DFT results

rhombohedral Hg2Se4TeZn3 (No. 160)
functional: HSE06
cell volume per atom: 26.8 Å³/atom

lithium sodalite (Al3ClLi4O12Si3)
functional: r2SCAN
cell volume per atom: 13.0 Å³/atom

orthorhombic Cu2SeTe2Ti (No. 36), -1% uniaxial strain along [010]
functional: PBEsol
cell volume per atom: 20.3 Å³/atom

orthorhombic Al2Co2GeSi (No. 74)
functional: MACE-MPA-0 (machine-learned potential)
cell volume per atom: 13.8 Å³/atom

trigonal AsIn3Sb2 (No. 156)
functional: LDA
cell volume per atom: 31.7 Å³/atom

rhombohedral CrMoN4Rb2 (No. 146)
functional: r2SCAN
cell volume per atom: 17.7 Å³/atom

tetragonal GaRh2Zn (No. 123)
functional: PBEsol
cell volume per atom: 13.2 Å³/atom

Si3GeTe4I4 (P1), -1.5% biaxial strain in the (010) plane
functional: r2SCAN+D3(BJ)
cell volume per atom: 35.0 Å³/atom